When NaAgTe (space group P4/nmm) is calculated with r2SCAN+rVV10, the share of the positive part of the expansion at 300 K that modes with a negative Grüneisen parameter cancel, by r2SCAN is 0.0 %.